Computed values

[DFT (r2SCAN)] Dy₂ZrS₅ (Pnma), (1 0 0) face, terminated by half a plane of Zr₂S₂ over 2 S: perpendicular relaxation of the outermost sulfur atoms away from the slab's central plane = -0.03 angstrom, perpendicular relaxation of the outermost zirconium atoms away from the slab's central plane = -0.57 angstrom
[DFT (r2SCAN)] YPd2Si2 (I4/mmm): mean Bader atomic volume of yttrium = 15.1 Å3, mean Bader atomic volume of palladium = 19.0 Å3, mean Bader atomic volume of silicon = 15.9 Å3